Calculated properties

Formula; Symmetry; System; Functional; Energy of defect formation with the Fermi level at the gap centre [eV]
NaPO3; P-1, #2; copper at an interstitial site, in the growth regime where the defect forms most readily; r2SCAN with HSE06 band edges; 1.88